DFT results

Q: What does r2SCAN give for RhPt [R-3m]?
A: The hydrogen adsorption energy calculated with the r²SCAN functional is -0.702 eV, the r2SCAN E_ad(CO) is -2.26 eV and the E_ads(H) − E_ads(CO) (r²SCAN) is 1.56 eV.

Q: What does r2SCAN give for a (110)-oriented surface of Ti6C2O [P42/mnm]?
A: The hydrogen adsorption energy calculated with the r²SCAN functional is -1.17 eV.